First-principles data

With hybrid DFT (HSE06), we obtain for Ba2Cd2O2TeSe (P3m1) a calculated direct gap E_g^dir of 1.77 eV, a calculated E_g^SOC of 1.47 eV and a calculated spin-orbit-corrected direct band-gap energy of 1.47 eV.
Calculations on CsRbHgGeSe4 (I222) with hybrid DFT (HSE06) yield a calculated band gap of 2.58 eV.
Calculations on a S atom occupying an O lattice site (S_O) in Nd(IO3)3 (P21/c) (defect on 4e at 0.33, 0.59, 0.88, at the chemical potentials of the phases the host would decompose to) with r2SCAN with HSE06 band edges (remark: further charges may be stable) yield a formation energy (E_F = E_g/2) of 8.52 eV.
Calculations on ZrTaC2 (P4mm) with DFT (PBEsol) yield an atomic volume of 11.8 Å3/atom.
Calculations on boron phosphide (110) on top of sodium fluoride (100), fit 2 with r2SCAN+rVV10 yield a separation work of 0.259 J/m^2, a shortest interatomic distance across the interface of 2.99 Å and an interface dipole Δ of 0.184 eV.
Calculations on Mo on As's site in InAsS4 (I-4) (in the growth that favours it most) with r2SCAN+rVV10 with HSE06 band edges yield a formation energy (E_F = E_g/2) of 1.69 eV.
Calculations on RbTl2UBr6 (R3) with r2SCAN+U yield an energy above the hull (EAH) of 39 meV/atom and a theoretical density of 4.82 g/cm^3.
Calculations on La4ThSb5 (I4/m) with the Boltzmann equation for a metal (on r2SCAN's electron-phonon coupling, with PBEsol's spin-orbit correction) yield an electron mean free path at 300 K of 13.8 nm, a phonon-limited electrical resistivity at 300 K of 29.39 micro-ohm cm, an electrical resistivity of a square nanowire 8 nm wide at 300 K (r2SCAN, with any SOC correction) of 57.1 micro-ohm cm, a Drude relaxation time at 300 K (r2SCAN, with any spin-orbit correction) of 22.8 fs, a ratio of worst-direction to best-direction resistivity in r2SCAN, after any SOC correction of 1.02 and a phonon-limited resistivity at 300 K along the most conductive direction (r2SCAN, with any spin-orbit correction) of 28.93 micro-ohm cm.